First-principles data

Within DFT-r2SCAN, Ba2SrTeO6 in R-3 (at 300 K) is found to have a phonon thermal conductivity in the a direction inside one 100 nm grain of 0.84 W m-1 K-1, a lattice thermal conductivity κL of an individual 100 nm crystallite along the b axis of 0.84 W m-1 K-1 and a c-axis lattice thermal conductivity of a single 100 nm grain of 0.88 W m-1 K-1.

Na3VO3S in R3c (at 300 K) was studied in DFT-r2SCAN, where its phonon thermal conductivity in the a direction inside one 100 nm grain equals 1.0 W m-1 K-1, its lattice thermal conductivity κL of an individual 100 nm crystallite along the b axis equals 1.0 W m-1 K-1 and its c-axis lattice thermal conductivity of a single 100 nm grain equals 1.2 W m-1 K-1.

Dy3WO6(BO3) in P63 (at 600 K) was studied in DFT-r2SCAN, where its phonon thermal conductivity in the a direction inside one 100 nm grain equals 1.4 W m-1 K-1, its lattice thermal conductivity κL of an individual 100 nm crystallite along the b axis equals 1.4 W m-1 K-1 and its c-axis lattice thermal conductivity of a single 100 nm grain equals 1.7 W m-1 K-1.

Within r2SCAN+U, brownmillerite-type Sr2MnGaO5 (at 300 K) is found to have a phonon thermal conductivity in the a direction inside one 100 nm grain of 2.3 W m-1 K-1, a lattice thermal conductivity κL of an individual 100 nm crystallite along the b axis of 2.7 W m-1 K-1 and a c-axis lattice thermal conductivity of a single 100 nm grain of 3.2 W m-1 K-1.

Sc2Te in Pnma (at 300 K) was studied in DFT-r2SCAN (remark: metallic, and in good metals electrons carry most of the heat; the lattice part leaves out scattering by electrons, so may be too high), where its phonon thermal conductivity in the a direction inside one 100 nm grain equals 1.1 W m-1 K-1, its lattice thermal conductivity κL of an individual 100 nm crystallite along the b axis equals 2.0 W m-1 K-1 and its c-axis lattice thermal conductivity of a single 100 nm grain equals 1.5 W m-1 K-1.

CoPtF6 in R-3 (at 600 K) was studied in r2SCAN+U, where its phonon thermal conductivity in the a direction inside one 100 nm grain equals 3.2 W m-1 K-1, its lattice thermal conductivity κL of an individual 100 nm crystallite along the b axis equals 3.2 W m-1 K-1 and its c-axis lattice thermal conductivity of a single 100 nm grain equals 4.3 W m-1 K-1.

Within DFT-r2SCAN, La3Si2O8Cl in C2/c (at 300 K) is found to have a phonon thermal conductivity in the a direction inside one 100 nm grain of 1.2 W m-1 K-1, a lattice thermal conductivity κL of an individual 100 nm crystallite along the b axis of 1.2 W m-1 K-1 and a c-axis lattice thermal conductivity of a single 100 nm grain of 1.6 W m-1 K-1.

Within r2SCAN+rVV10, AgSe3I in Pmna (at 300 K) is found to have a phonon thermal conductivity in the a direction inside one 100 nm grain of 0.37 W m-1 K-1, a lattice thermal conductivity κL of an individual 100 nm crystallite along the b axis of 0.25 W m-1 K-1 and a c-axis lattice thermal conductivity of a single 100 nm grain of 0.49 W m-1 K-1.